r²SCAN+rVV10 shifted to the HSE06 gap run on C4H10N2O10Zn in C2/c finished: direct absorption onset at α = 1 μm⁻¹ = 5.70 eV, theoretical absorption edge offset above Eg = 0.24 eV, direct absorption onset at α = 10 μm⁻¹ = 6.17 eV, direct absorption coefficient at 589 nm = 0.00 per μm, ideal solar cell efficiency η (thickness L = 0.5 μm, direct absorption) = 0.0 %
r²SCAN shifted to the HSE06 gap run on HfO2 in Pmn21 finished: direct absorption onset at α = 1 μm⁻¹ = 5.92 eV, theoretical absorption edge offset above Eg = 0.45 eV, direct absorption onset at α = 10 μm⁻¹ = 6.75 eV, direct absorption coefficient at 589 nm = 0.00 per μm, ideal solar cell efficiency η (thickness L = 0.5 μm, direct absorption) = 0.0 %
r²SCAN shifted to the HSE06 gap run on orthorhombic Ga4SnO7 in Pmn21 finished: direct absorption onset at α = 1 μm⁻¹ = 4.25 eV, theoretical absorption edge offset above Eg = 0.35 eV, direct absorption onset at α = 10 μm⁻¹ = 4.51 eV, direct absorption coefficient at 589 nm = 0.00 per μm, ideal solar cell efficiency η (thickness L = 0.5 μm, direct absorption) = 0.0 %
r²SCAN shifted to the HSE06 gap run on B-Ta2O5 finished: direct absorption onset at α = 1 μm⁻¹ = 5.00 eV, theoretical absorption edge offset above Eg = 0.27 eV, direct absorption onset at α = 10 μm⁻¹ = 5.20 eV, direct absorption coefficient at 589 nm = 0.00 per μm, ideal solar cell efficiency η (thickness L = 0.5 μm, direct absorption) = 0.0 %
r²SCAN shifted to the HSE06 gap run on LuBi(BO3)2 in R-3 finished: direct absorption onset at α = 1 μm⁻¹ = 5.38 eV, theoretical absorption edge offset above Eg = 0.13 eV, direct absorption onset at α = 10 μm⁻¹ = 5.50 eV, direct absorption coefficient at 589 nm = 0.00 per μm, ideal solar cell efficiency η (thickness L = 0.5 μm, direct absorption) = 0.0 %
r²SCAN shifted to the HSE06 gap run on tetragonal LaAlO3 in I4/mcm finished: direct absorption onset at α = 1 μm⁻¹ = 5.90 eV, theoretical absorption edge offset above Eg = 0.97 eV, direct absorption onset at α = 10 μm⁻¹ = 6.09 eV, direct absorption coefficient at 589 nm = 0.00 per μm, ideal solar cell efficiency η (thickness L = 0.5 μm, direct absorption) = 0.0 %
r²SCAN+rVV10 shifted to the HSE06 gap run on CH9Cl2N5 in P21/c finished: direct absorption onset at α = 1 μm⁻¹ = 6.28 eV, theoretical absorption edge offset above Eg = 0.01 eV, direct absorption onset at α = 10 μm⁻¹ = 6.45 eV, direct absorption coefficient at 589 nm = 0.00 per μm, ideal solar cell efficiency η (thickness L = 0.5 μm, direct absorption) = 0.0 %
r²SCAN+rVV10 shifted to the HSE06 gap run on orthorhombic MgTe in Cmcm finished: direct absorption onset at α = 1 μm⁻¹ = 3.49 eV, theoretical absorption edge offset above Eg = 0.30 eV, direct absorption onset at α = 10 μm⁻¹ = 4.14 eV, direct absorption coefficient at 589 nm = 0.00 per μm, ideal solar cell efficiency η (thickness L = 0.5 μm, direct absorption) = 1.2 %
r²SCAN+U shifted to the HSE06 gap run on monoclinic CaMn2O4 in P21/m finished: direct absorption onset at α = 1 μm⁻¹ = 3.37 eV, theoretical absorption edge offset above Eg = 0.05 eV, direct absorption onset at α = 10 μm⁻¹ = 5.03 eV, direct absorption coefficient at 589 nm = 0.00 per μm, ideal solar cell efficiency η (thickness L = 0.5 μm, direct absorption) = 1.7 %
r²SCAN+U shifted to the HSE06 gap run on GdYFe2O6 in Pmc21 finished: direct absorption onset at α = 1 μm⁻¹ = 3.73 eV, theoretical absorption edge offset above Eg = 0.08 eV, direct absorption onset at α = 10 μm⁻¹ = 3.94 eV, direct absorption coefficient at 589 nm = 0.00 per μm, ideal solar cell efficiency η (thickness L = 0.5 μm, direct absorption) = 0.5 %
r²SCAN+U shifted to the HSE06 gap run on MnSO4·H2O in C2/c finished: direct absorption onset at α = 1 μm⁻¹ = 6.35 eV, theoretical absorption edge offset above Eg = 0.71 eV, direct absorption onset at α = 10 μm⁻¹ = 7.61 eV, direct absorption coefficient at 589 nm = 0.00 per μm, ideal solar cell efficiency η (thickness L = 0.5 μm, direct absorption) = 0.0 %
r²SCAN shifted to the HSE06 gap run on AgAlP2O7 in P21/c finished: direct absorption onset at α = 1 μm⁻¹ = 6.03 eV, theoretical absorption edge offset above Eg = 0.71 eV, direct absorption onset at α = 10 μm⁻¹ = 8.04 eV, direct absorption coefficient at 589 nm = 0.00 per μm, ideal solar cell efficiency η (thickness L = 0.5 μm, direct absorption) = 0.0 %
r²SCAN+U shifted to the HSE06 gap run on monoclinic RbMnF4 in P21/c finished: direct absorption onset at α = 1 μm⁻¹ = 3.78 eV, theoretical absorption edge offset above Eg = 0.02 eV, direct absorption onset at α = 10 μm⁻¹ = 3.83 eV, direct absorption coefficient at 589 nm = 0.00 per μm, ideal solar cell efficiency η (thickness L = 0.5 μm, direct absorption) = 0.3 %
r²SCAN+rVV10 shifted to the HSE06 gap run on rhombohedral Na3Li3HgBr8 in R-3m finished: direct absorption onset at α = 1 μm⁻¹ = 3.53 eV, theoretical absorption edge offset above Eg = 0.53 eV, direct absorption onset at α = 10 μm⁻¹ = 4.42 eV, direct absorption coefficient at 589 nm = 0.00 per μm, ideal solar cell efficiency η (thickness L = 0.5 μm, direct absorption) = 1.2 %
r²SCAN shifted to the HSE06 gap run on CsIOF4 in Pnma finished: direct absorption onset at α = 1 μm⁻¹ = 6.76 eV, theoretical absorption edge offset above Eg = 0.12 eV, direct absorption onset at α = 10 μm⁻¹ = 6.83 eV, direct absorption coefficient at 589 nm = 0.00 per μm, ideal solar cell efficiency η (thickness L = 0.5 μm, direct absorption) = 0.0 %
r²SCAN+rVV10 shifted to the HSE06 gap run on Rb2KAs2Cl9 in P321 finished: direct absorption onset at α = 1 μm⁻¹ = 3.15 eV, theoretical absorption edge offset above Eg = 0.03 eV, direct absorption onset at α = 10 μm⁻¹ = 3.45 eV, direct absorption coefficient at 589 nm = 0.00 per μm, ideal solar cell efficiency η (thickness L = 0.5 μm, direct absorption) = 3.0 %
r²SCAN+U shifted to the HSE06 gap run on monoclinic CaCoTeO6 in C2 finished: direct absorption onset at α = 1 μm⁻¹ = 2.93 eV, theoretical absorption edge offset above Eg = 0.06 eV, direct absorption onset at α = 10 μm⁻¹ = 3.42 eV, direct absorption coefficient at 589 nm = 0.00 per μm, ideal solar cell efficiency η (thickness L = 0.5 μm, direct absorption) = 5.5 %
r²SCAN shifted to the HSE06 gap run on rhombohedral ZnPtO3 in R-3 finished: direct absorption onset at α = 1 μm⁻¹ = 3.50 eV, theoretical absorption edge offset above Eg = 0.19 eV, direct absorption onset at α = 10 μm⁻¹ = 3.73 eV, direct absorption coefficient at 589 nm = 0.00 per μm, ideal solar cell efficiency η (thickness L = 0.5 μm, direct absorption) = 1.2 %
r²SCAN shifted to the HSE06 gap run on K3La3PtO8 in R-3m finished: direct absorption onset at α = 1 μm⁻¹ = 4.45 eV, theoretical absorption edge offset above Eg = 1.33 eV, direct absorption onset at α = 10 μm⁻¹ = 4.81 eV, direct absorption coefficient at 589 nm = 0.00 per μm, ideal solar cell efficiency η (thickness L = 0.5 μm, direct absorption) = 0.3 %
r²SCAN+rVV10 shifted to the HSE06 gap run on monoclinic C6H8Cl4N4Pd in P21/c finished: direct absorption onset at α = 1 μm⁻¹ = 3.31 eV, theoretical absorption edge offset above Eg = 0.22 eV, direct absorption onset at α = 10 μm⁻¹ = 4.61 eV, direct absorption coefficient at 589 nm = 0.00 per μm, ideal solar cell efficiency η (thickness L = 0.5 μm, direct absorption) = 2.0 %
r²SCAN+rVV10 shifted to the HSE06 gap run on triclinic C20H34N4O8 in P-1 finished: direct absorption onset at α = 1 μm⁻¹ = 4.90 eV, theoretical absorption edge offset above Eg = 0.03 eV, direct absorption onset at α = 10 μm⁻¹ = 5.37 eV, direct absorption coefficient at 589 nm = 0.00 per μm, ideal solar cell efficiency η (thickness L = 0.5 μm, direct absorption) = 0.0 %
r²SCAN+U+rVV10 shifted to the HSE06 gap run on rhombohedral Cd3VCl8 in R-3m finished: direct absorption onset at α = 1 μm⁻¹ = 4.04 eV, theoretical absorption edge offset above Eg = 0.89 eV, direct absorption onset at α = 10 μm⁻¹ = 6.04 eV, direct absorption coefficient at 589 nm = 0.00 per μm, ideal solar cell efficiency η (thickness L = 0.5 μm, direct absorption) = 0.4 %
r²SCAN+rVV10 shifted to the HSE06 gap run on monoclinic (C2H6OS)(CHBr3) in Cc finished: direct absorption onset at α = 1 μm⁻¹ = 4.57 eV, theoretical absorption edge offset above Eg = 0.09 eV, direct absorption onset at α = 10 μm⁻¹ = 4.63 eV, direct absorption coefficient at 589 nm = 0.00 per μm, ideal solar cell efficiency η (thickness L = 0.5 μm, direct absorption) = 0.0 %
r²SCAN shifted to the HSE06 gap run on tetragonal K3IO5 in P4/nmm finished: direct absorption onset at α = 1 μm⁻¹ = 4.40 eV, theoretical absorption edge offset above Eg = 1.14 eV, direct absorption onset at α = 10 μm⁻¹ = 4.96 eV, direct absorption coefficient at 589 nm = 0.00 per μm, ideal solar cell efficiency η (thickness L = 0.5 μm, direct absorption) = 0.0 %